Calculated properties

CsBe2BO3F2 in R32 by DFT (PBE) → unit cell volume (hexagonal axes, 27 atoms) 383.0 Å³
Ta8Sn in I4/mmm, No. 139 by DFT (r2SCAN) → unit cell volume (18 atoms) 331.7 Å³, volume per atom 18.43 Å³